Calculated properties

Formula	Space group	System	Functional	Result
orthorhombic TmNiGe2	Cmcm	(131) facet, Ni-terminated, with Ge beneath	r2SCAN meta-GGA	outer atoms move out from slab middle (Ni) -0.37 Å
FeNi2	C2/m	(310) surface, ending in FeNi2 over FeNi2	r2SCAN meta-GGA	outer atoms move out from slab middle (Fe) -0.01 Å; outer atoms move out from slab middle (Ni) -0.06 Å
tetragonal BaPdSi3	I4mm	(100) facet, BaPdSi3-terminated, with BaPdSi3 beneath	r2SCAN meta-GGA	outer atoms move out from slab middle (Ba) 0.18 Å; outer atoms move out from slab middle (Pd) -0.21 Å
rhombohedral Hf2RhAl3	R-3m	(01-12) facet, terminated by a half-occupied layer of Al, with Hf beneath	r2SCAN meta-GGA	outer atoms move out from slab middle (Al) -0.05 Å
orthorhombic SrAlO(BO3)	Pccn	(010) facet, O-terminated, with Sr, O and B beneath	r2SCAN meta-GGA	outer atoms move out from slab middle (O) -0.09 Å
monoclinic CaPtSi	P21/c	(100) facet, Ca-terminated, with Si beneath	r2SCAN meta-GGA	outer atoms move out from slab middle (Ca) 0.00 Å
CaCd2P2	P-3m1	(0001) surface, ending in Cd over P	r2SCAN meta-GGA	outer atoms move out from slab middle (Cd) -0.21 Å
Ca4MgS5	Immm	(105) surface, ending in Ca4MgS5 over Ca4MgS5	r2SCAN meta-GGA	outer atoms move out from slab middle (Ca) -0.03 Å; outer atoms move out from slab middle (Mg) -0.27 Å
monoclinic Li2Ti6O13	C2/m	(010) facet, Li2Ti6O13-terminated, with Li2Ti6O13 beneath	r2SCAN meta-GGA	outer atoms move out from slab middle (Li) 0.47 Å; outer atoms move out from slab middle (Ti) -0.09 Å
orthorhombic KMnO4	Pnma	(100) facet, KO-terminated, with O beneath	r2SCAN meta-GGA	outer atoms move out from slab middle (K) -0.22 Å; outer atoms move out from slab middle (O) -0.25 Å
SrAs2O6	P-31m	(10-10) surface, ending in 2 O over As	r2SCAN meta-GGA	outer atoms move out from slab middle (O) 0.32 Å
monoclinic Sr2Ca3Ag2	C2/m	(001) facet, Ca-terminated, with Ag beneath	r2SCAN meta-GGA	outer atoms move out from slab middle (Ca) -0.21 Å